Simulation summary

- Fe₂CoGe (No. 216): DFT-r2SCAN total magnetic moment 5.79 μB per formula unit